First-principles data

| Crystal | Symmetry | Method | Result |
|---|---|---|---|
| cobalt monotelluride (CoTe) | P6₃/mmc, hexagonal | PBEsol | unit cell volume 66.64 Å³; number of atoms in the cell 4; volume per atom 16.66 Å³ |
| 1T-hafnium(IV) selenide | P-3m1, trigonal | optB88-vdW | unit cell volume (Z = 1) 76.13 Å³ |
| Ta2Ru | C2/m | HSE06 | unit cell volume 198.1 Å³; number of atoms in the cell 12 |
| MgPdGa | I4mm | PET-OMat-S (machine-learned potential) | unit cell volume (6 atoms) 98.23 Å³ |
| Ti5MnRh4 | P4/mmm | r2SCAN | unit cell volume (Z = 1) 143.9 Å³; volume per atom 14.39 Å³ |
| molybdenum monocarbide (MoC) | P6₃/mmc, hexagonal | r2SCAN | unit cell volume (4 atoms) 41.95 Å³ |
| Al3 Co2 Cu2 Ir1 | Pmm2, orthorhombic | PBEsol | unit cell volume 96.61 Å³; number of formula units Z 1 |
| Mg1 P2 Rb4 | R-3m, rhombohedral | PBEsol | unit cell volume (hexagonal axes, 21 atoms) 832.9 Å³ |
| PtGa2O5 | C2/m | r2SCAN | unit cell volume (32 atoms) 390.1 Å³ |
| rock-salt titanium mononitride | - | LDA | unit cell volume 72.73 Å³; number of formula units Z 4; volume per atom 9.091 Å³ |
| Cu1 Nb1 S2 | P6₃/mmc, hexagonal | r2SCAN | unit cell volume 123.7 Å³; number of formula units Z 2 |
| Na1 Se2 Tl1 | P-6m2, hexagonal | r2SCAN | unit cell volume (Z = 1) 117.0 Å³ |
| C1 Si7 Sn2 | R3m, rhombohedral | MACE-MPA-0 (machine-learned potential) | unit cell volume (hexagonal axes, Z = 3) 631.8 Å³ |
| InBSb2 | P3m1 | PBE | unit cell volume (Z = 1) 105.9 Å³ |
| S4 Si1 Sr2 | Fddd, orthorhombic | r2SCAN+rVV10 | unit cell volume 1492 Å³; number of atoms in the cell 56 |
| Ba1 La1 N1 | P4/nmm, tetragonal | MACE-MPA-0 (machine-learned potential) | unit cell volume (6 atoms) 207.5 Å³; volume per atom 34.59 Å³ |
| Ti | Fm-3m | r2SCAN | unit cell volume (4 atoms) 69.66 Å³ |
| Cd5 Ni1 O6 | C2/m, monoclinic | r2SCAN | unit cell volume (24 atoms) 296.7 Å³; volume per atom 12.36 Å³ |
| Sc4 Se1 Te3 | Fm-3m, cubic | PBEsol | unit cell volume 1495 Å³; number of atoms in the cell 64 |
| Nb₂CGe MAX phase | - | r2SCAN | unit cell volume 114.7 Å³; number of atoms in the cell 8; volume per atom 14.34 Å³ |
| Ca1 Ir1 O4 Sr1 | I4mm, tetragonal | PBE | unit cell volume 191.4 Å³; number of atoms in the cell 14; volume per atom 13.67 Å³ |
| S1 Se3 V2 | Pmn2₁, orthorhombic | r2SCAN+rVV10 | unit cell volume (12 atoms) 241.2 Å³ |
| Ga1 Ni1 Pd1 Ti1 | F-43m, cubic | M06-SX | unit cell volume 220.5 Å³; number of atoms in the cell 16; volume per atom 13.78 Å³ |
| C1 Ge5 Si2 | P3m1, trigonal | r2SCAN | unit cell volume (8 atoms) 155.2 Å³ |